Calculated properties

Formula  Space group  Case  Theory  Result
Nb2Cr3Mn  P63/mmc  -  DFT (r2SCAN)  enthalpy of formation 0.12 eV atom⁻¹
rutile GeO2  -  F_{O}  hybrid DFT (HSE06)  (+1/0) donor level above the valence band 3.71 eV; (+1/0) donor level below the conduction band 0.02 eV